Within HSE12, the (110) surface of GaAlBi2 in I-42d (6.7 Å film) is found to have a calculated minimum direct energy gap of 0.852 eV.
Within HSE06 hybrid DFT, AlB₂N₃ in P4̄m2, tetragonal (biaxially strained by +1.5% in the (001) plane) is found to have a calculated minimum direct energy gap of 4.492 eV, a strain energy of 6.340 meV atom⁻¹ and a mean biaxial stress (tension positive) of 9.489 GPa.